Calculated properties

At the r2SCAN+U level, SnMoP2O8 in #12 shows an average volume per atom of 13.3 Å3/atom.
At the r2SCAN+U level, MnZrNbO6 in P42nm (remark: has imaginary modes; without LO-TO splitting) shows a highest optical phonon frequency at Γ of 786 cm^-1.
At the r2SCAN + spin-orbit coupling level, holes in AgSeF5 in Cc (remark: The holes are so heavy that they may hop rather than move in bands, which the calculation assumes) shows a S at carrier concentration 1e+18 cm⁻³ and T = 900 K of 842 μV/K, a S at carrier concentration 1e+19 cm⁻³ and T = 900 K of 644 μV/K, a S at carrier concentration 1e+20 cm⁻³ and T = 900 K of 445 μV/K and a S at carrier concentration 1e+21 cm⁻³ and T = 900 K of 244 μV/K.
At the HSE06 level, BiLaGeO5 in #61 shows a calculated lowest direct bandgap of 4.91 eV, a calculated E_g (with SOC) of 4.49 eV and a calculated smallest direct gap including spin–orbit coupling (SOC) of 4.55 eV.
At the r2SCAN level, GaFe6 in #166 shows a saturation magnetisation μ_0M_s of 2.13 T and a Fermi-level spin polarization of -22 %.
At the r2SCAN level, the (0001) surface of Y10In3Sn3 in P-62m (ending in half a plane of Y over Y3In3 and, on the other side, ending in half a plane of Y over Y3Sn3) shows a mean E_surf of 1.06 J/m2 and a mean surface stress (f_xx + f_yy)/2 (tension positive) of 0.4 N/m.
According to r2SCAN+rVV10, CrBaSe2 in #129 has a mean Bader charge on barium atoms of 1.47 e, a mean Bader charge on chromium atoms of 1.01 e and a mean Bader charge on selenium atoms of -1.24 e.
According to HSE06, HfTiSi2 in Pmc21 has a calculated E_g (with SOC) of 0.00 eV.
According to HSE06, an Al self-interstitial in Al2Mg2Se5 in #164 has a (3+/1+) CTL above the VBM of 1.07 eV and a (3+/1+) CTL below the CBM of 1.06 eV.
At the LDA level, rock salt PbTe in #225 shows a θ_D from elastic constants of 193.2 K. When it is measured, the Debye temperature is 125 K (cubic, single crystal).
According to r2SCAN+rVV10, NpRb5O5 in #12 has a convex hull distance ΔE_hull of 0.0 meV/atom, an atomisation energy per atom of 4.24 eV atom⁻¹, a calculated density of 4.16 g/cm3 and a spin-orbit-corrected formation energy per atom of -2.143 eV atom⁻¹.
At the SevenNet-0 (machine-learned potential) level, ZnAgPO4 in #82 (-1.6% biaxial strain in the (001) plane) shows a strain energy E_s of 1.271 meV/atom and a mean in-plane normal stress in the tension-positive convention of -0.844 GPa.